Calculated properties

r²SCAN predicts that WAlGe (space group P3212) has a field gradient Vzz (Ge) of -5.65 ×10²¹ V/m², a field gradient's asymmetry (Ge) of 0.05, a quadrupole coupling size (Ge) of 26.8 MHz and a highest NQR line (Ge) of 4.46 MHz.
r²SCAN gives monoclinic Au6Pd2Hf (space group C2/m) a shear modulus of 40.0 GPa, a Young's modulus of 111 GPa, a Poisson ratio of 0.38, a density of 16.9 g/cm³, a hydrostatic bulk modulus of 159 GPa and a universal anisotropy index of 0.53.
r²SCAN predicts that cubic In2ZnMgF6 (space group Fm-3m) has a shear modulus of 33.4 GPa, a Young's modulus of 88.3 GPa, a Poisson ratio of 0.32, a density of 5.24 g/cm³, a hydrostatic bulk modulus of 81.6 GPa and a universal anisotropy index of 0.04.
r²SCAN gives the (101) tetragonal palladium silicide surface (space group I4/mmm) a surface energy of 1.08 J/m².
r2SCAN + SOC gives electrons in CaAlSiO4F (space group C2/c) a Seebeck coefficient at 300 K (doping 1e+18 per cm³) of -404 μV/K, a Seebeck coefficient at 300 K (doping 1e+19 per cm³) of -213 μV/K and a Seebeck coefficient at 300 K (doping 1e+20 per cm³) of -69 μV/K.
r²SCAN gives hexagonal IrNi (space group P-6m2) a states at Fermi level with spin-orbit coupling of 1.22 per eV per atom and a cohesive energy with spin-orbit coupling of 5.44 eV/atom.
GGA-PBEsol gives orthorhombic Ca2Cs4Cl4IBr3 (space group Amm2) (uniaxial strain ε = +1% along [010]) (remark: doubtful) a hole mass (harmonic mean over directions) of 1.558 m_e.
r²SCAN predicts that monoclinic SrPbCN2Cl2 (space group Cm) has an electrons per atom (filled shells, N 2p) of 4.0, a band centre from the valence band top (filled shells, N 2p) of -3.23 eV, an electrons per atom (filled shells, Cl 3p) of 5.7 and a band centre from the valence band top (filled shells, Cl 3p) of -2.54 eV.
r²SCAN predicts that monoclinic SnPd3Sb (space group Cm) has a reflectance (450 nm) of 52 %, a reflectance (550 nm) of 54 %, a reflectance (633 nm) of 58 % and a reflectance (650 nm) of 59 %.
r2SCAN+rVV10 predicts that Fm-3m Ag(100) on R-3m SrCN2(01-12), fit 2 (remark: this method failed a lab check: work of separation) has a work of separation of 0.592 J/m².
r2SCAN + SOC gives tetragonal NiFe2Mn (space group I4/mmm) an orbital moments (spins along c, Ni) of 0.023 μB and an orbital moments (spins along a, Ni) of 0.032 μB.
r²SCAN gives monoclinic PbRbSbO4 (space group P2_1/m) an electron mass (along b) of 0.73 m_e, an electron mass (at 2° from [10−1]) of 0.91 m_e and an electron mass (at 9° from [101]) of 1.5 m_e.
r2SCAN+U predicts that monoclinic CoBaP2O7 (space group P2_1/c) has an energy above hull of 7 meV/atom and a density of 4.11 g/cm³.
GW (G0W0@r2SCAN) predicts that rhombohedral InBi3O6 (space group R-3) has a calculated least direct gap of 3.73 eV, a quasiparticle weight at valence top of 0.76, a quasiparticle weight at conduction bottom of 0.81, a calculated band gap with spin-orbit coupling of 3.43 eV and a calculated least direct gap with spin-orbit coupling of 3.45 eV.
PET-OMAD-S (machine-learned potential) gives AgAl3As2Te2 (space group P-4m2) a bulk modulus of 57 GPa.
HSE gives tetragonal In2Sr3O5Br2 (space group I4/mmm) a calculated band gap of 3.22 eV.
r2SCAN + SOC gives electrons in Sb3O4F (space group P21/c) a Seebeck coefficient at 900 K (doping 1e+18 per cm³) of -716 μV/K, a Seebeck coefficient at 900 K (doping 1e+19 per cm³) of -517 μV/K, a Seebeck coefficient at 900 K (doping 1e+20 per cm³) of -321 μV/K and a Seebeck coefficient at 900 K (doping 1e+21 per cm³) of -144 μV/K.
r2SCAN+rVV10 shifted to the HSE06 gap gives triclinic SnRb2Te3 (space group P-1) a calculated onset above band gap of 0.28 eV, an onset of direct absorption at 10 per μm of 2.15 eV, a direct absorption at 589 nm of 4.3 per μm and an efficiency of an ideal solar cell 0.5 μm thick by direct absorption of 18.4 %.
r²SCAN gives the Mössbauer hyperfine parameters of 119Sn in orthorhombic Sn3CuLa (space group Cmmm) a mean isomer shift against CaSnO3 or SnO2 of 1.98 mm/s.
PET-OMAD-S (machine-learned potential) predicts that Co2N (space group Pnnm) has a lowest optical phonon at the zone centre (negative if imaginary) of 121.5 cm⁻¹.
HSE predicts that tetragonal Zn2CdMg2Te5 (space group I-4m2) has a formation energy of -0.76 eV per atom.
r²SCAN gives tetragonal Pt9Pd2Cr (space group P4/mmm) a states at the Fermi level per eV per atom of its element (Cr 3d) of 1.55, a states at the Fermi level per eV per atom of its element (Pd 4d) of 1.43 and a states at the Fermi level per eV per atom of its element (Pt 5d) of 1.46.
SevenNet-0 (machine-learned potential) predicts that Sn2PbSi5 (space group P-42m) has a bulk modulus of 57 GPa.
LDA predicts that rhombohedral Al5In2P3As4 (space group R3m) has a hole mass (harmonic mean over directions) of 0.232 m_e.